Compound & Symmetry & Case & Functional & Result & expt. \\
\hline
tetragonal B₂SO₆ & I4̄2d & - & r2SCAN+rVV10 & magnetic moment 0.00 μB/atom & - \\
tetragonal thorium nitride chloride & P4/nmm & temperature: 300 & r2SCAN+rVV10 & largest principal value of the r2SCAN BTE lattice thermal conductivity tensor at 300 K 12.75 W/mK; minimum over directions of the lattice thermal conductivity κl at 300 K from r2SCAN Boltzmann transport 2.42 W/mK; ratio of largest to smallest principal lattice thermal conductivity at 300 K from the phonon Boltzmann equation at the r²SCAN level 5.28; isotopically pure average lattice thermal conductivity at 300 K (r2SCAN, BTE) 9.40 W/mK; mean fractional phonon linewidth at T = 300 K from r²SCAN Boltzmann transport calculations 1.4 %; phonon MFP at 50% of cumulative κL at 300 K from the Boltzmann transport equation with r2SCAN 18.6 nm & - \\
orthorhombic BiCu & Pmma & - & vdW-DF-cx & theoretical density 10.65 g cm⁻³; electronic density of states at the Fermi level N(EF) 0.35 per eV per atom & - \\
rhombohedral barium cyanamide & - & - & r2SCAN+rVV10 & formation enthalpy -0.92 eV per atom & BaCN2 (phase not stated): formation enthalpy = -63.8 kcal/mol, or -0.692 eV/atom (298 K) \\